[measured] KIO4 (tetragonal, I41/a, Z = 4): unit cell volume = 417.6 Å³, or 17.40 Å³ per atom